{"formula": "Pb₂OBrF", "sg": "Cmme", "xc": "DFT-r2SCAN", "hole effective mass along the a axis [m0]": 1.1, "hole effective mass along c [m0]": 2.0, "hole mass along the b-axis [m0]": 2.8}
{"formula": "Sn₃PtRu₂Mg₃", "sg": "P6̄2m", "xc": "DFT-r2SCAN", "reflectivity (450 nm) [%]": 41, "reflectivity (550 nm) [%]": 43, "reflectivity (633 nm) [%]": 46, "reflectivity (650 nm) [%]": 47}
{"formula": "Sc6Rh5", "sg": "I4/mmm", "xc": "DFT-r2SCAN", "crystal density [g cm⁻³]": 6.87, "decomposition energy (negative if stable) [meV/atom]": 18, "cohesive energy per atom [eV atom⁻¹]": 5.63, "DOS at the Fermi level [per eV per atom]": 0.30}
{"formula": "GaTi₂N", "sg": "P6₃/mmc", "xc": "DFT-r2SCAN", "DOS near EF (about ±0.2 eV) [states/eV per atom]": 0.404}
{"formula": "In₆Se₇", "sg": "P2₁/m", "case": "Cl_Se, 2e (0.83, 0.25, 0.97), under optimal growth conditions for forming this defect", "xc": "r2SCAN+rVV10 with HSE06 band edges", "remark": "further charges may be stable", "formation energy in the +1 charge state with the Fermi level at the valence band maximum [eV]": 0.03, "formation energy in the 0 charge state with the Fermi level at the valence band maximum [eV]": 0.34}
{"formula": "Ta2CrMn8Al", "sg": "Cm", "xc": "DFT-r2SCAN", "average volume per atom [Å³ per atom]": 14.0}
{"formula": "C₄H₈BrNO₂", "sg": "P2₁2₁2₁", "xc": "r2SCAN+rVV10", "mean C Bader volume [Å³]": 7.1, "mean H Bader volume [Å³]": 5.0, "mean O Bader volume [Å³]": 16.2, "mean N Bader volume [Å³]": 12.9, "mean Br Bader volume [Å³]": 40.6}
{"formula": "R-3m SnSb2Te4(0001) on Fm-3m CdF2(111)", "xc": "r2SCAN+rVV10 with HSE06 band edges", "VBO (SnSb₂Te₄ − CdF₂) [eV]": 4.27, "CBO (SnSb₂Te₄ − CdF₂) [eV]": -0.737}
{"formula": "TcBr₃ (technetium(III) bromide)", "sg": "Pmmn", "xc": "r2SCAN+rVV10", "formation enthalpy [eV atom⁻¹]": -0.50}
{"formula": "Sb₃TeSe₆", "sg": "P2₁/m", "xc": "r2SCAN+rVV10", "crystal density [g cm⁻³]": 5.45}
{"formula": "Y5RhZn4", "sg": "P4/mmm", "xc": "DFT-r2SCAN", "Im ε_inter at ħω = 0.5 eV": 30, "Im ε_inter at ħω = 0.75 eV": 19, "Im ε_inter at ħω = 1 eV": 19, "Im ε_inter at ħω = 1.25 eV": 17, "Im ε_inter at ħω = 1.5 eV": 21, "Im ε_inter at ħω = 2 eV": 14}
{"formula": "zinc-blende indium monophosphide", "case": "(Cd_In–V_In) defect complex", "xc": "DFT-HSE06", "remark": "Cd_In–v_In can rearrange into a lower defect; at or just beyond a band edge in HSE06", "(-3/-4) CTL above the VBM [eV]": 1.45, "(-3/-4) CTL below the CBM [eV]": -0.10}
{"formula": "HgP2", "sg": "P43212", "case": "O on P's site, site 8b at 0.02 0.02 0.63", "xc": "DD-RSH-CAM", "(+1/-1) CTL above the VBM [eV]": 1.05, "(+1/-1) CTL below the CBM [eV]": 0.72}
{"formula": "Zn₂CdS₃", "sg": "Cc", "case": "S_Cd", "xc": "DFT-HSE06", "(+2/+1) CTL above the VBM [eV]": 0.00, "(+2/+1) CTL below the CBM [eV]": 2.81, "(+1/0) CTL above the VBM [eV]": 0.72, "donor ionization energy (+1/0) [eV]": 2.10, "acceptor ionization energy (0/-1) [eV]": 1.95, "(0/-1) CTL below the CBM [eV]": 0.87}
{"formula": "Sn₅Rh₃Dy₂", "sg": "Cmc2₁", "case": "119Sn Mössbauer effect", "xc": "DFT-r2SCAN", "average isomer shift relative to CaSnO₃ or SnO₂ [mm/s]": 1.78}
{"formula": "AlNiMg", "sg": "Pnma", "xc": "DFT-r2SCAN", "Im ε_inter at ħω = 0.5 eV": 88, "Im ε_inter at ħω = 0.75 eV": 48, "Im ε_inter at ħω = 1 eV": 42, "Im ε_inter at ħω = 1.25 eV": 28, "Im ε_inter at ħω = 1.5 eV": 22, "Im ε_inter at ħω = 2 eV": 17}
{"formula": "ZrLi₄S₄", "sg": "I4̄2m", "xc": "PBEsol+SOC", "computed direct band gap [eV]": 3.201}
{"formula": "Ba3SrSb2O9", "sg": "P-1", "xc": "DFT-r2SCAN", "ratio of bulk to shear moduli (K/G)": 2.99, "longitudinal sound velocity vL [km/s]": 4.77, "S-wave velocity VS [km/s]": 2.29, "Debye sound velocity vD [km/s]": 2.58, "Debye temperature (ΘD) [K]": 302, "minimal lattice thermal conductivity (k_min) [W/m-K]": 0.81}
{"formula": "C₂₈H₂₈Br₂N₄O₁₀Zn", "sg": "P1̄", "xc": "r2SCAN+rVV10 shifted to the HSE06 gap", "refractive index in the long-wavelength limit": 1.77, "high-frequency dielectric constant": 3.13, "index of refraction n for 589 nm light": 1.82, "birefringence in the long-wavelength limit": 0.235, "refractive-index anisotropy at 589 nm": 0.266, "reciprocal dispersive power": 22}
{"formula": "TaHfSi", "sg": "I4/mmm", "case": "(001) surface plane, t_film = 21.7 Å", "xc": "DFT-HSE06", "computed electronic band gap [eV]": 0.00}
{"formula": "MnSrSeO₆", "sg": "P312", "xc": "r2SCAN+U", "elastic shear modulus [GPa]": 59, "modulus of elasticity in tension [GPa]": 152}
{"formula": "Ce₂Ge₃O₉", "sg": "P1̄", "xc": "r2SCAN+U", "formation enthalpy [eV atom⁻¹]": -2.68}
{"formula": "B1 common salt", "case": "(110) in-plane biaxial strain of +2.4%, no out-of-plane cell relaxation", "xc": "DFT-HSE06", "computed electronic band gap [eV]": 6.31, "lab value": "unstrained NaCl (rocksalt, Fm-3m): band gap 8.4 eV (80 K, direct, Γ15(3/2)-Γ1 interband threshold, optical absorption)"}
{"formula": "Pd₆FeTa", "sg": "P4/mmm", "xc": "DFT-r2SCAN", "mean Bader effective charge QB of Ta [e]": 1.63, "mean Bader effective charge QB of Fe [e]": 0.81, "mean Bader effective charge QB of Pd [e]": -0.41}